First-principles data

Task: estimate the GGA-PBEsol result for Cs2YbBrCl3 (Immm, no. 71).
Answer: cell volume (14 atoms) 497.8 Å³

Task: estimate the GGA-PBE result for CaMgAu (Pnma).
Answer: unit cell volume 288.5 Å³ and number of formula units Z 4

Q: What does r2SCAN+rVV10 give for RbNaBr2 (Fd-3m, no. 227)?
A: The volume of the unit cell is 2070 Å³ and the number of atoms in the cell is 64.

Q: What does r²SCAN give for Cs3PO4 (caesium phosphate) (Pnma, no. 62)?
A: The volume of the conventional unit cell (Z = 4) is 708.2 Å³ and the volume per atom is 22.13 Å³.